Calculated properties

Cd₃STe₂ [Imm2, no. 44] by PBEsol+D3(BJ) => unit cell volume (Z = 2) 361.5 Å³, volume per atom 30.13 Å³
AlSc₂YN₄ [Cm, no. 8] by PBEsol => volume of the conventional unit cell 361.1 Å³, number of formula units Z 4, volume per atom 11.28 Å³
Tl₃Zr [I4/mmm, no. 139] by r²SCAN+rVV10 => volume of the conventional unit cell 382.2 Å³, number of formula units Z 4
Bi3SbAsO4Cl [P1] by PBE => unit cell volume 196.5 Å³, number of formula units Z 1, volume per atom 19.65 Å³
CdZn2Be2Te5 [I-42d] by r²SCAN+rVV10 => cell volume V (Z = 8) 2142 Å³, volume per atom 26.78 Å³
emplectite CuBiS₂ by PBEsol => volume of the unit cell (Z = 4) 339.0 Å³
Sn₄KTe₅ [C2/m, no. 12] by r²SCAN+rVV10 => unit-cell volume (Z = 2) 652.4 Å³, volume per atom 32.62 Å³
Cs3ZnH5 [I4/mcm] by r²SCAN+rVV10 => volume of the unit cell 796.7 Å³, number of formula units Z 4
PuMnBa₂S₅ [Cmc2₁, no. 36] by r²SCAN+rVV10 => unit cell volume (36 atoms) 937.4 Å³
Nb₈Ta₇HfC₁₆ [P1̄, no. 2] by r2SCAN => unit cell volume (32 atoms) 360.3 Å³
BeCdF₄ [Cmmm, no. 65] by PBE+U => cell volume (12 atoms) 140.1 Å³
AlCdSbTe [Pmn2₁, no. 31] by r²SCAN+rVV10 => cell volume V 506.4 Å³, number of atoms in the cell 16